Computed values

## Mg2ZnSeS2 (Cmc21)
hybrid DFT (HSE06) results
cell volume V: 549.6 Å³
number of formula units Z: 4

## L12 ScIr3 (No. 221)
hybrid DFT (HSE06) results
cell volume V: 59.96 Å³
number of atoms in the cell: 4

## Cu6PtNi (P4/mmm)
PBE+rVV10L results
cell volume V: 97.32 Å³
number of atoms in the cell: 8

## SrCaTe4 (No. 125)
DFT-PBEsol results
cell volume V (12 atoms): 380.5 Å³
volume per atom: 31.71 Å³